Calculated properties

Within r2SCAN+rVV10, C18H4N2O4 (No. 14) is found to have an atomic volume of 11.5 Å³/atom.
Within r2SCAN+rVV10, Pb2S (P4/nmm) is found to have an atomic volume of 28.4 Å³/atom.
Within r2SCAN with HSE06 band edges, a Hf_{i} center in Sr2Hf3O8 (No. 12) (growth conditions most conducive to defect formation) is found to have an energy of defect formation with the Fermi level at the gap centre of -1.92 eV.
Mn2TiO4 (No. 95) (600 K) was studied in r2SCAN+U, where its ω at 50% κ_ph accumulation equals 55 1/cm and its ω at 90% κ_ph accumulation equals 103 1/cm.
An O_{As} center in CuAu-ordered GaSb0.5As0.5 (No. 115) was studied in r2SCAN+rVV10 with HSE06 band edges (remark: further charges may be stable), where its ZPL position for electron capture by a center of charge +1 equals 0.41 eV, its reorganisation energy λ for electron capture by a centre of charge +1 equals 0.05 eV, its luminescence peak if a centre of charge +1 captures an electron radiatively equals 0.36 eV and its emission bandwidth at 300 K for electron capture by a center of charge +1 equals 0.12 eV.
Within r2SCAN, Mg2NbN3 (No. 67) is found to have a computed electronic band gap of 1.89 eV.
Within MGGAC, the (100) surface of Ga3NPAs (Imm2) (3.7 Å film) is found to have a computed electronic band gap of 1.20 eV.
Sr3PtZn2 (No. 62) was studied in r2SCAN, where its atomic volume equals 30.6 Å³/atom.
Within PBEsol+DMFT, Zr2VB4 (Immm) is found to have a largest screened d-shell local moment in the paramagnetic phase of 0.143 μB, a maximum instantaneous local moment of a d shell of 1.791 μB and a quasiparticle mass enhancement of 1.069.
Within r2SCAN+rVV10, CsKFe2S4 (No. 5) is found to have an effective DOS N_v (T = 300 K) of 4e+19 per cm³, an energy separation to the next valence band of the same spin of 0.13 eV and a separation of the valence-band edges of the two spin channels of 0.06 eV.
Ag3SeI (No. 4) was studied in r2SCAN+rVV10, where its shortest Ag–Se distance equals 2.60 Å and its shortest Ag–I distance equals 2.89 Å.
GdAl2 (No. 191) was studied in r2SCAN+SOC, where its computed electronic band gap equals 0.00 eV.
Within r2SCAN+rVV10, In2GaSe3 (No. 12) is found to have an atomic volume of 27.7 Å³/atom.
Within HSE06, CB electrons in DySBr (No. 59) is found to have a (PF/τ)_max (300 K, abs(S) ≥ 100 μV/K) of 21 ×10¹⁰ W/(m K² s).
Y8PtSb3Te4 (R-3m) was studied in r2SCAN+rVV10, where its DOS(E_F) equals 0.36 per eV per atom.
Janus SnSeS (P3m1) (at 600 K) was studied in r2SCAN+rVV10, where its median v_g (heat carriers, lowest-κ direction) equals 1.4 km/s and its median τ of heat-carrying phonons along the direction of lowest κ equals 43 ps.
C on N's site in spinel Sn3N4 (Fd-3m) was studied in r2SCAN with HSE06 band edges, where its acceptor level (0/-) above E_v equals 1.26 eV and its acceptor level (0/-) below E_c equals 0.38 eV.
Within M05-2X, C6H6N2O2Te (No. 2) is found to have a computed electronic band gap of 5.62 eV.
Within r2SCAN + spin-orbit coupling, holes in V3Zn2N (P4132) (remark: The undoped crystal's own electrons and holes change the coefficient by 10 μV/K or more up to 10²¹ per cm³ at 300 K, up to 10²¹ at 600 K and up to 10²¹ at 900 K, and the second set's often at heavier doping and lower temperature too. Those values, of which some even have their sign reversed, hang on the overlap, and on giving electrons and holes the same relaxation time. r2SCAN can close a real gap. HSE06 gives these bands no gap) is found to have a Seebeck coefficient S at T = 900 K and doping concentration 1e+18 cm⁻³ of 1 uV/K, a Seebeck coefficient S at T = 900 K and doping concentration 1e+19 cm⁻³ of 1 uV/K, a Seebeck coefficient S at T = 900 K and doping concentration 1e+20 cm⁻³ of 3 uV/K and a Seebeck coefficient S at T = 900 K and doping concentration 1e+21 cm⁻³ of 20 uV/K.
Interstitial Zr in RbZr2(PO4)3 (R-3c) (in the growth that favours it most) was studied in r2SCAN with HSE06 band edges (remark: further charges may be stable), where its formation energy (charge +4, Fermi level at VBM) equals -9.47 eV, its formation energy (charge +3, Fermi level at VBM) equals -6.59 eV, its formation energy (charge +2, Fermi level at VBM) equals -2.39 eV, its formation energy (charge +1, Fermi level at VBM) equals 1.59 eV and its formation energy (charge 0, Fermi level at VBM) equals 7.71 eV.
Within HSE06 + spin-orbit coupling, CB electrons in Péligot's salt (KCrO3Cl) (remark: The electrons are so heavy that they may hop rather than move in bands, which the calculation assumes) is found to have a Seebeck coefficient S at T = 900 K and doping concentration 1e+18 cm⁻³ of -859 uV/K, a Seebeck coefficient S at T = 900 K and doping concentration 1e+19 cm⁻³ of -661 uV/K, a Seebeck coefficient S at T = 900 K and doping concentration 1e+20 cm⁻³ of -462 uV/K and a Seebeck coefficient S at T = 900 K and doping concentration 1e+21 cm⁻³ of -265 uV/K.
Ba2ZrSe2S2 (No. 139) was studied in r2SCAN+rVV10, where its root-mean-square displacement of Ba along one axis at 298 K equals 0.114 Å, its root-mean-square displacement of Zr along one axis at 298 K equals 0.088 Å, its root-mean-square displacement of Se along one axis at 298 K equals 0.120 Å and its root-mean-square displacement of S along one axis at 298 K equals 0.116 Å.
the L12 TiPd3(100) surface (outermost layer TiPd, subsurface 2 Pd) was studied in r2SCAN, where its workfunction equals 4.53 eV.
Ga2SiO5 (No. 63) was studied in r2SCAN, where its wavenumber of the lowest-lying optical phonon at the Brillouin zone centre (negative if imaginary) equals 55.29 1/cm.
When P3N5 (amorphous) is measured, the optical gap is 5.1 eV (film, approximate value). Within DD-r2SCANH, γ-P3N5 (Imm2) (-3% uniaxial strain along [100], other dimensions held) is found to have a computed electronic band gap of 4.88 eV.
In the lab, HfO2 (monoclinic, P21/c) shows a formation enthalpy of -1113 kJ/mol (298 K). Within r2SCAN, HfO2 (No. 205) is found to have a heat of formation of -3.65 eV/atom.
Within r2SCAN, the Zr6Co2N(10-3) surface (No. 14) (without spin polarization) is found to have a workfunction of 3.75 eV.
SeAt (No. 2) was studied in PET-MAD-S 1.6+D3(BJ) (machine-learned potential) (remark: doubtful: it relaxed to a cell whose proportions differ from the given one's by over 8%), where its wavenumber of the lowest-lying optical phonon at the Brillouin zone centre (negative if imaginary) equals 42.51 1/cm.
KYS2 (No. 164) was studied in rMS-RPBEl, where its heat of formation equals -1.87 eV/atom.
Within r2SCAN, Na6IrO6 (No. 148) is found to have a C15 of -5.5 GPa.
C13H22O (No. 2) was studied in r2SCAN+rVV10 shifted to the HSE06 gap, where its n (λ = 589 nm, E at 39° to c) equals 1.55, its refractive index n at 41° from [010] (λ = 589 nm) equals 1.64 and its index of refraction at 589 nm along a principal axis tilted 12° from a equals 1.64.
NaTl2InBr4 (No. 10) was studied in r2SCAN+rVV10, where its Na-site V_zz equals 0.115 ×10²¹ V/m², its η of the EFG at Na equals 0.16, its magnitude of C_Q(Na) equals 0.288 MHz, its highest NQR transition frequency for Na equals 0.145 MHz, its In-site V_zz equals -1.21 ×10²¹ V/m² and its η of the EFG at In equals 0.61.